{"compound": "cubic SrNi3As3", "space_group": "Pm-3, #200", "method": "r2SCAN", "magnetic moment [μB/formula unit]": 0.00}
{"compound": "tetragonal NiPt3", "space_group": "P4/mmm, #123", "method": "WC", "remark": "not the ground state", "magnetic moment [μB per formula unit]": 1.37}
{"compound": "hexagonal LaPtPb", "space_group": "P-62m, #189", "method": "r2SCAN", "total spin moment per formula unit [μB]": 0.00}
{"compound": "hexagonal Ga2Sn2GeO3N4", "space_group": "P63/mmc, #194", "method": "r2SCAN", "total spin moment [μB per formula unit]": 0.00}
{"compound": "CeAgP4O12", "space_group": "P21/c", "method": "r2SCAN+U", "magnetic moment [μB/formula unit]": 1.00}
{"compound": "triclinic YBi22MoAs8Se24", "space_group": "P1, #1", "method": "r2SCAN+rVV10", "total magnetic moment [μB/formula unit]": 3.00}
{"compound": "CaCo2As2", "space_group": "I4/mmm", "method": "r2SCAN", "net magnetic moment [μB/formula unit]": 1.70}
{"compound": "monoclinic NiCu3Ga", "space_group": "Cm, #8", "method": "r2SCAN", "magnetic moment [μB/formula unit]": 0.00}
{"compound": "orthorhombic Fe2Co2PtNi3", "space_group": "Pmm2, #25", "method": "PBE", "remark": "another spin order may be lower", "net moment [μB per formula unit]": 11.35}
{"compound": "orthorhombic NaCoZrF7", "space_group": "Cmcm, #63", "method": "r2SCAN", "remark": "another spin order may be lower", "total magnetic moment per formula unit [μB]": 3.0}
{"compound": "monoclinic VSn2PtS8", "space_group": "Cm, #8", "method": "rVV10", "remark": "another spin order may be lower", "magnetic moment [μB per formula unit]": 1.00}
{"compound": "tetragonal Fe6PtPdNi2", "space_group": "P4mm, #99", "method": "r2SCAN", "remark": "another spin order may be lower", "net magnetic moment [μB/formula unit]": 20.12}
{"compound": "tetragonal Rb2PdI5Br", "space_group": "I4mm, #107", "method": "r2SCAN+rVV10", "net magnetic moment [μB per formula unit]": 0.00}
{"compound": "orthorhombic Cs2MnTe2", "space_group": "Ibam, #72", "method": "HSE06", "remark": "other calculations of this phase find no net moment", "net moment [μB per formula unit]": 5.0}
{"compound": "NaCuMnSe2", "space_group": "Cm", "method": "PBEsol", "net moment [μB per formula unit]": 0.00}
{"compound": "tetragonal Cs2Cu3Se3", "space_group": "P4/nmm, #129", "method": "r2SCAN", "total magnetic moment [μB/formula unit]": 0.00}
{"compound": "hexagonal KScTe2", "space_group": "P63/mmc, #194", "method": "r2SCAN", "total magnetic moment [μB per formula unit]": 0.00}
{"compound": "hexagonal SrBi", "space_group": "P63/mmc, #194", "method": "PBE", "magnetic moment [μB/formula unit]": 0.00}
{"compound": "monoclinic Ta4BS5", "space_group": "C2/m, #12", "method": "r2SCAN+rVV10", "magnetic moment [μB/formula unit]": 0.00}
{"compound": "Ni2Ga2Sn", "space_group": "P3m1", "method": "PBE", "total magnetic moment [μB per formula unit]": 0.00}
{"compound": "rhombohedral LaCrH6", "space_group": "R-3m, #166", "method": "r2SCAN+rVV10", "remark": "not the ground state", "magnetic moment [μB/formula unit]": 3.00}
{"compound": "trigonal Sc3MgZr4Tc16", "space_group": "P3m1, #156", "method": "r2SCAN", "total magnetic moment [μB/formula unit]": 0.00}
{"compound": "rhombohedral LiFeSe2", "space_group": "R-3m, #166", "method": "PBEsol", "remark": "another spin order may be lower", "magnetic moment [μB per formula unit]": 1.0}
{"compound": "orthorhombic Rb2Te3", "space_group": "Pnma, #62", "method": "r2SCAN+rVV10", "magnetic moment per formula unit [μB]": 0.00}